r2SCAN run on GaCuRhZr (F4̄3m, #216) finished: Fermi-level DOS projected onto Zr 4d orbitals (per eV per Zr atom) = 1.08, Fermi-level DOS projected onto Rh 4d orbitals (per eV per Rh atom) = 0.52, Fermi-level DOS projected onto Cu 3d orbitals (per eV per Cu atom) = 0.27, Fermi-level DOS projected onto Ga 4s orbitals (per eV per Ga atom) = 0.031, Fermi-level DOS projected onto Ga 4p orbitals (per eV per Ga atom) = 0.48